compound	symmetry	theory	remark	result
Rb3PmAc2Se6	C2/m	r2SCAN+rVV10	-	energy offset between the first and second valence bands 0.00 eV
Mg2Zn	P6222	r²SCAN	-	ΔH_f -0.07 eV per atom
Pmmn CuTe(001) on P63/mmc WS2(0001)	-	r2SCAN+rVV10	this method failed a lab check: work of separation	work of separation W_sep 0.306 J m⁻²
AgUBr6	C2	r2SCAN+rVV10	-	max. atomic-sphere spin moment m_s 1.22 μ_B